AlNi4Y2Ge3 (P-4m2) by r²SCAN => elastic constant (C11) 220 GPa, elastic constant (C12) 63.6 GPa, elastic constant (C13) 110 GPa, elastic constant (C33) 192 GPa, elastic constant (C44) 67.0 GPa, elastic constant (C66) 47.2 GPa
C4N4S3 (Pbcn) by r2SCAN+rVV10 shifted to the HSE06 gap => onset of direct absorption at 1 per μm 3.64 eV, calculated onset above band gap 0.05 eV, onset of direct absorption at 10 per μm 3.66 eV, direct absorption at 589 nm 0.00 per μm, efficiency of an ideal solar cell 0.5 μm thick by direct absorption 0.7 %
BiSnIn2Ni (P3m1) by PBEsol+DMFT => calculated band gap 0.00 eV
B5P3AsSb (R3m) by r²SCAN => volume 13.3 Å³/atom
TiVO3 (R-3) by r²SCAN => formation energy -2.99 eV/atom
Pnma Sb2Se3(100) on F-43m BeSe(100) by r2SCAN+rVV10 with HSE06 band edges => valence offset (film less substrate) -0.224 eV, conduction offset (film less substrate) -2.22 eV
NbTi3C2N2 (R-3m) by SOGGA => volume 9.8 Å³/atom
OsClF3 (P-1) by r2SCAN+rVV10 => distance to the next valence band of its spin 0.03 eV
Nb5TiN3 (Cm) by DFT-LDA => density of states within about 0.2 eV of the Fermi level 0.353 states/eV per atom
Ta4AlTe6Se2 (Imm2) by HSE => calculated band gap 0.61 eV
In3RhIrTi3 (P3), Pt-on-Rh substitution, 1 of 6 replaced by GGA-PBEsol => density of states within about 0.4 eV of the Fermi level 0.625 states/eV per atom
AlCu3Y2 (P63/mmc) by r²SCAN => permittivity at 633 nm (ε1) -5.6, permittivity at 633 nm (ε2) 20